Computed values

## A15 AuTa3
optB88-vdW results
unit cell volume: 143.0 Å³
number of formula units Z: 2